First-principles data

## Y2Rh2In3 (C2/m), (001) surface, ending in In over Y
r²SCAN results
work function Φ: 4.0 eV